r2SCAN predicts that LiUO2(BO3) (P21/c) has a C$_{V}$,m at 50 K of 22.4 J/(mol K), a C$_{V}$,m at 100 K of 60.0 J/(mol K), a C$_{V}$,m at 200 K of 110.4 J/(mol K), a C$_{V}$,m at 298 K of 137.6 J/(mol K), a C$_{V}$,m at 600 K of 175.2 J/(mol K) and a C$_{V}$,m at 1000 K of 189.6 J/(mol K).

r2SCAN predicts that Zn$_{2}$Sr$_{3}$P$_{4}$ (#12) has a phonon contribution to the entropy (T = 50 K) of 28.8 J/(mol K), a phonon contribution to the entropy (T = 100 K) of 99.9 J/(mol K), a phonon contribution to the entropy (T = 200 K) of 217.8 J/(mol K), a phonon contribution to the entropy (T = 298 K) of 298.8 J/(mol K), a phonon contribution to the entropy (T = 600 K) of 450.9 J/(mol K) and a phonon contribution to the entropy (T = 1000 K) of 564.3 J/(mol K).

r2SCAN gives AgPdLaSi$_{2}$ (#119) an energy above the hull (EAH) of 18 meV per atom, a crystal binding energy relative to isolated atoms of 4.76 eV atom⁻¹, a D(E$_{F}$) of 0.36 per eV per atom, an unrenormalized Sommerfeld coefficient γ$_{0}$ of 4.30 mJ/(mol K²) and a ρ$_{calc}$ of 7.17 g/cm^3.

r2SCAN gives NiZr$_{3}$O (#63) a phonon contribution to the entropy (T = 50 K) of 10.5 J/(mol K), a phonon contribution to the entropy (T = 100 K) of 43.0 J/(mol K), a phonon contribution to the entropy (T = 200 K) of 103.5 J/(mol K), a phonon contribution to the entropy (T = 298 K) of 147.0 J/(mol K), a phonon contribution to the entropy (T = 600 K) of 229.5 J/(mol K) and a phonon contribution to the entropy (T = 1000 K) of 292.5 J/(mol K).